First-principles data

SrAg6Ga4 (P-6m2); DFT-r2SCAN; field gradient Vzz (Sr): -1.31 ×10²¹ V/m²; field gradient's asymmetry (Sr): 0.00; quadrupole coupling size (Sr): 9.69 MHz; highest NQR line (Sr): 1.62 MHz